At the r²SCAN level, monoclinic Ba₂Pd₂Sn intermetallic in C2/c shows an elastic constant (C11) of 66.7 GPa, an elastic constant (C12) of 33.8 GPa, an elastic constant (C13) of 38.0 GPa, an elastic constant (C22) of 73.5 GPa, an elastic constant (C23) of 37.7 GPa and an elastic constant (C33) of 73.5 GPa.
According to r²SCAN, tetragonal SrZn₃In intermetallic in I4mm has an elastic constant (C11) of 96.4 GPa, an elastic constant (C12) of 17.0 GPa, an elastic constant (C13) of 43.8 GPa, an elastic constant (C33) of 73.1 GPa, an elastic constant (C44) of 18.6 GPa and an elastic constant (C66) of 20.6 GPa.
At the r²SCAN level, YCuSnSe3 in P21/m shows an elastic constant (C11) of 69.6 GPa, an elastic constant (C12) of 11.2 GPa, an elastic constant (C13) of 24.7 GPa, an elastic constant (C22) of 85.3 GPa, an elastic constant (C23) of 27.1 GPa and an elastic constant (C33) of 62.5 GPa.
At the r²SCAN level, tetragonal Nb₃WMo₄ intermetallic in P4/mmm shows an elastic constant (C11) of 432 GPa, an elastic constant (C12) of 149 GPa, an elastic constant (C13) of 147 GPa, an elastic constant (C33) of 425 GPa, an elastic constant (C44) of 70.4 GPa and an elastic constant (C66) of 76.9 GPa.
At the r²SCAN level, CsKMo3O10 in P-1 shows an elastic constant (C24) of -1.3 GPa, an elastic constant (C25) of 2.5 GPa, an elastic constant (C26) of 2.2 GPa, an elastic constant (C34) of -5.3 GPa, an elastic constant (C35) of 3.4 GPa and an elastic constant (C36) of -4.3 GPa.
At the r²SCAN level, tetragonal barium hafnium oxide Ba₃Hf₂O₇ in I4/mmm shows an elastic constant (C11) of 277 GPa, an elastic constant (C12) of 68.9 GPa, an elastic constant (C13) of 73.1 GPa, an elastic constant (C33) of 231 GPa, an elastic constant (C44) of 56.5 GPa and an elastic constant (C66) of 80.2 GPa.
According to r²SCAN, Ca2ZrTiSi2O10 in P-1 has an elastic constant (C11) of 229 GPa, an elastic constant (C12) of 87.3 GPa, an elastic constant (C13) of 90.7 GPa, an elastic constant (C22) of 250 GPa, an elastic constant (C23) of 77.5 GPa and an elastic constant (C33) of 202 GPa.
According to r2SCAN+U, tetragonal neodymium nickel oxide Nd₂NiO₄ in P4₂/ncm has an elastic constant (C11) of 163 GPa, an elastic constant (C12) of 140 GPa, an elastic constant (C13) of 113 GPa, an elastic constant (C33) of 293 GPa, an elastic constant (C44) of 72.7 GPa and an elastic constant (C66) of 109 GPa.